Calculations on LiCaAlAs2 in Pmmm with PET-OMat-S (machine-learned potential) yield a cell volume V of 134.7 Å³, a number of atoms in the cell of 5 and a volume per atom of 26.94 Å³.

Calculations on BrClTl2 in P4/mmm, no. 123 with DFT (PBEsol) yield a cell volume V (4 atoms) of 133.6 Å³ and a volume per atom of 33.40 Å³.

With r2SCAN meta-GGA, we obtain for intermetallic Mg5Pt2 in C2/c, no. 15 a cell volume V (28 atoms) of 527.8 Å³ and a volume per atom of 18.85 Å³.

Calculations on Cd2MgZn3S6 (cadmium magnesium zinc sulfide) in Pm, no. 6 with r2SCAN meta-GGA yield a cell volume V (12 atoms) of 263.4 Å³ and a volume per atom of 21.95 Å³.

Calculations on intermetallic Mg2Cu in P-3m1, no. 164 with DFT-LDA yield a cell volume V (6 atoms) of 104.8 Å³ and a volume per atom of 17.47 Å³.

With r²SCAN+U, we obtain for B2Fe3O6 in Pnnm, no. 58 a cell volume V of 218.9 Å³ and a number of formula units Z of 2.

With SevenNet-l3i5 (machine-learned potential), we obtain for GeLi2S4Zn in C2, no. 5 a cell volume V (Z = 2) of 327.6 Å³.

With r2SCAN meta-GGA, we obtain for intermetallic MgZr3Ru4 in C2/m, no. 12 a cell volume V of 266.6 Å³, a number of formula units Z of 2 and a volume per atom of 16.66 Å³.

Calculations on Sr2YPO6 in Fm-3m with r2SCAN meta-GGA yield a cell volume V (40 atoms) of 482.0 Å³ and a volume per atom of 12.05 Å³.

With r2SCAN meta-GGA, we obtain for intermetallic Ba5Ag2Au5 in C2/m, no. 12 a cell volume V of 752.6 Å³, a number of atoms in the cell of 24 and a volume per atom of 31.36 Å³.

With revTPSS, we obtain for BaBiO3 in Pm-3m a cell volume V (5 atoms) of 84.28 Å³.

With DFT (PBEsol), we obtain for NbO10Sb3 in Cm, no. 8 a cell volume V of 394.4 Å³, a number of formula units Z of 2 and a volume per atom of 14.08 Å³.